Q: What does MACE-MPA-0 (machine-learned potential) give for orthorhombic AgW (Cmme)?
A: The unit-cell volume is 135.5 Å³, the number of atoms in the cell is 8 and the volume per atom is 16.94 Å³.

Task: estimate the PBEsol result for monoclinic ordered HgS$_{0.2}$Se$_{0.2}$Te$_{0.6}$ (Cm).
Answer: unit cell volume 625.8 Å³, number of atoms in the cell 20 and volume per atom 31.29 Å³

Q: What does PBEsol give for rhombohedral SnInCu$_{3}$Se$_{2}$ (R$\bar{3}$m)?
A: The cell volume (hexagonal axes) is 388.1 Å³ and the number of atoms in the cell is 21.

Q: What does PET-OMat-S (machine-learned potential) give for RhNiAl2 (C2/m)?
A: The unit cell volume (8 atoms) is 107.8 Å³.